Calculated properties

[mBEEF] Ni7Ti (P-6m2, No. 187) (remark: doubtful: it includes the strain energy of another functional's geometry): ΔEf = -0.16 eV/atom
[r²SCAN] Ba0.25Ca0.75WO4 (I4_1/a, No. 88), configurationally random alloy: ΔEf = -2.85 eV/atom
[r²SCAN] BiPt5Mn (P4/mmm, No. 123) (remark: metallic, and in good metals electrons carry most of the heat): K/G = 2.91, longitudinal speed of sound = 3.87 km s⁻¹, transverse speed of sound = 1.88 km s⁻¹, average sound velocity = 2.11 km s⁻¹, Debye temperature θD = 242 K, minimum lattice thermal conductivity κ_min = 0.63 W/(m K)
[MACE-MPA-0 (machine-learned potential)] InIrO4 (I4_1md, No. 109) (remark: without LO-TO splitting): highest optical phonon frequency at Γ = 687 1/cm
[r²SCAN] Ta4N5 (I4/m), C substituting for N (4-fold site), 1 in 20: energy of substitution = 1.52 eV
[r2SCAN+SOC] YMoN3 (Ama2) (remark: The undoped crystal's own electrons and holes change the coefficient by 10 μV/K or more up to 10¹⁸ per cm³ at 900 K, and the second set's often at heavier doping and lower temperature too. Those values hang on the gap, and on giving electrons and holes the same relaxation time. r2SCAN usually makes a gap too narrow. HSE06 gives these bands a gap of 1.98 eV): intrinsic a-axis conductivity normalised by the relaxation time τ at 600 K = 0.00014 ×10¹⁸ per Ω m s, intrinsic a-axis conductivity normalised by the relaxation time τ at 900 K = 0.013 ×10¹⁸ per Ω m s, conductivity-to-relaxation-time ratio (undoped, b direction, 600 K) = 4.4e-06 ×10¹⁸ per Ω m s, conductivity-to-relaxation-time ratio (undoped, b direction, 900 K) = 0.00037 ×10¹⁸ per Ω m s, conductivity-to-relaxation-time ratio (undoped, c direction, 600 K) = 5.5e-05 ×10¹⁸ per Ω m s, conductivity-to-relaxation-time ratio (undoped, c direction, 900 K) = 0.0056 ×10¹⁸ per Ω m s
[r²SCAN] L12 Al3Ti (Pm-3m, No. 221), nickel dissolved at low concentration (remark: it replaces Al): ΔH_sol at saturation = -0.12 eV, ΔV = -7.1 Å³ per solute atom
[r2SCAN+SOC] InZn2AsO6 (C2/c, No. 15), holes in the valence band: maximum PF/τ at 300 K = 18 ×10¹⁰ W/(m K² s), maximum PF/τ at 600 K = 25 ×10¹⁰ W/(m K² s), maximum PF/τ at 900 K = 26 ×10¹⁰ W/(m K² s)
[HISS] MoP2 (C2/m): electronic density of states near the Fermi level (within about 0.2 eV) = 0.112 states/eV per atom, polycrystalline shear modulus in the Voigt-Reuss-Hill approximation = 146.7 GPa, E_VRH = 358.4 GPa, ν_VRH = 0.222, polycrystalline P-wave velocity = 8.138 km s⁻¹, isotropic aggregate VS = 4.867 km s⁻¹
[MACE-MPA-0 (machine-learned potential)] Al4N3P (Cm): ΔEf = -1.03 eV/atom
[PBEsol] WVNb (P3m1, No. 156): elastic-constant Debye temperature TD = 292.2 K
[r²SCAN] Rh3Ni4B4 (Immm, No. 71): modulus of rigidity = 67.5 GPa, Young's modulus E = 187 GPa, Poisson ratio (ν) = 0.39, crystallographic density Dx = 9.24 g cm⁻³, bulk modulus B = 280 GPa, universal anisotropy factor AU = 1.4
[r²SCAN] BaMn3FeF11 (C2): net magnetic moment μ = 0.00 Bohr magnetons per atom
[r²SCAN] PdYTeO6 (P-31c, No. 163): net magnetic moment μ = 0.00 Bohr magnetons per atom
[r2SCAN+rVV10] CdS (01-12) surface (R3m, No. 160), terminated by half a plane of Cd, with S beneath and, on the other side, terminated by half a plane of Cd, with S and S beneath: mean surface excess energy per unit area = 0.75 J m⁻², energy of occupied surface states above the valence band maximum = 1.04 eV, mean direction-averaged surface stress (tensile positive) = 0.0 N/m
[r2SCAN+rVV10] Cr2SeSCl2 (Pmm2, No. 25): Bader partial charge averaged over Cr sites = 1.43 e, Bader partial charge averaged over Se sites = -0.75 e, Bader partial charge averaged over S sites = -0.91 e, Bader partial charge averaged over Cl sites = -0.60 e
[PBEsol] Al3Ga5Sb4As4 (Amm2, No. 38), +3% uniaxial strain along [100]: total energy per atom referenced to zero strain = 6.285 meV atom⁻¹, σ (uniaxial, tension positive) = 2.565 GPa
[r²SCAN] Os3Eu2B5 (C2, No. 5): occupation n_5d per Eu atom = 1.6, europium 5d band centre (filled states only, Fermi level at zero) = -3.25 eV, occupation n_4f per Eu atom = 6.7, europium 4f band centre (filled states only, Fermi level at zero) = -0.43 eV, occupation n_5d per Os atom = 6.8, osmium 5d band centre (filled states only, Fermi level at zero) = -3.59 eV
[r²SCAN] Al2HgSiP4 (100) surface (I-42m, No. 121): surface energy σ = 0.99 J m⁻²
[r²SCAN] V4SbS8 (F-43m): calculated E_gap with SO coupling = 0.00 eV
[r2SCAN+rVV10] Hf3P2S3 (C2/m, No. 12): net magnetic moment μ = 0.00 Bohr magnetons per atom
[r2SCAN+U] MnSO4 (Cmcm), at 600 K: force from third-order IFCs as % of that from second-order IFCs at classical thermal displacements = 17, percent 4-phonon contribution to τ⁻¹ of heat-carrying phonons = 24, percentage contribution of tunneling to thermal conductivity = 24
[r2SCAN+rVV10] VSbF8 (C2/m, No. 12): ΔEf = -2.71 eV/atom
[r2SCAN+rVV10] NH6InP2O6 (P6_3mc, No. 186): absolute value of eQV_zz/h at the indium nucleus = 12.6 MHz, highest In NQR frequency = 2.10 MHz
[r2SCAN+rVV10] C10H9NO5S (P-1): occupation n_2p per C atom = 2.7, occupied C 2p band centre relative to the VBM = -4.50 eV, occupation n_1s per H atom = 0.7, occupied H 1s band centre relative to the VBM = -5.04 eV, occupation n_2p per O atom = 4.6, occupied O 2p band centre relative to the VBM = -3.07 eV
[HSE06+SOC] Ca5Si2N6 (C2/m, No. 12), electron carriers: maximum PF/τ at 300 K = 9.9 ×10¹⁰ W/(m K² s), maximum PF/τ at 600 K = 24 ×10¹⁰ W/(m K² s), maximum PF/τ at 900 K = 38 ×10¹⁰ W/(m K² s)
[r2SCAN, without spin-orbit coupling, over all directions] Tl2WO4 (Pnma): conduction-band effective mass = 0.77 m_e
[MACE-MPA-0 (machine-learned potential)] Ge4MgSSe4 (R3m, No. 160): polycrystalline shear modulus in the Voigt-Reuss-Hill approximation = 14.14 GPa, E_VRH = 36.55 GPa, elastic stiffness c11 = 76.71 GPa, elastic stiffness c12 = 31.94 GPa, elastic stiffness c13 = 16.81 GPa, elastic stiffness c33 = 26.01 GPa
[r2SCAN+SOC] Al2Rh4NiMg (P4/mmm, No. 123): local orbital moment on Ni for spin quantisation along the c axis = 0.090 μB, local orbital moment on Ni for spin quantisation along the a axis = 0.091 μB
[r²SCAN] Ba3Pt8Zn (R3m): Ba-5d N(EF) per eV per Ba atom = 0.12, Pt-5d N(EF) per eV per Pt atom = 0.40, Zn-3d N(EF) per eV per Zn atom = 0.002
[r²SCAN] CuSr2N2 (I4/mmm, No. 139): highest zone-centre vibrational wavenumber excluding the longitudinal-optical (LO) shift = 654 1/cm, minimum optical vibrational frequency = 109 1/cm, rms vibrational wavenumber = 292 1/cm
[r²SCAN] hexagonal GaMn3: net magnetization after relaxing the spin orientations = 0.00 T, stabilization energy of the lowest collinear or noncollinear state relative to the ferromagnet = 171 meV per magnetic atom